monoclinic CoGeTe [P2_1/c, monoclinic]; r2SCAN+rVV10; cell volume V (Z = 4) 212.8 Å³
hexagonal zirconium monogermanide (ZrGe) [P6_3/mmc, hexagonal]; TPSS; cell volume V (Z = 2) 84.37 Å³
orthorhombic In2AgNi [Imm2, orthorhombic]; PET-OMat-S (machine-learned potential); cell volume 154.4 Å³; number of atoms in the cell 8; volume per atom 19.30 Å³
Zn2GeS4 [I-42m]; r2SCAN; unit cell volume 297.3 Å³; number of formula units Z 2
trigonal magnesium germanium nitride (MgGeN2) [P3m1, trigonal]; r2SCAN+D3(BJ); cell volume V (4 atoms) 47.14 Å³
rhombohedral RuBiO3 [R3c, rhombohedral]; MACE-MPA-0 (machine-learned potential); conventional cell volume (hexagonal axes, Z = 6) 383.5 Å³; volume per atom 12.78 Å³
hexagonal VFeN2Cl2 [P-6m2, hexagonal]; rev-vdW-DF2; volume of the conventional unit cell (6 atoms) 91.77 Å³
orthorhombic zinc silicate (Zn2SiO4) [Pbam, orthorhombic]; PBEsol; cell volume (Z = 2) 127.6 Å³
tetragonal LiRh2Ti [P4/mmm, tetragonal]; LDA; volume of the unit cell 51.02 Å³; number of formula units Z 1; volume per atom 12.75 Å³
CdHg3S3Se [P1]; Stillinger-Weber (force field); cell volume 206.0 Å³; number of formula units Z 1; volume per atom 25.75 Å³
InAlZnO4 [R3m]; SevenNet-l3i5 (machine-learned potential); unit cell volume (hexagonal axes, 21 atoms) 244.3 Å³
rhombohedral Pb5SSe4 [R3m, rhombohedral]; PBEsol; unit cell volume (hexagonal axes) 1071 Å³; number of formula units Z 3